First-principles data

compound  symmetry  theory  colour CIELAB (L*)  colour CIELAB (a*)  colour CIELAB (b*)  colour CIELAB (C*)
CaCu2Al3  P6/mmm  r2SCAN meta-GGA  84  0.00  2  2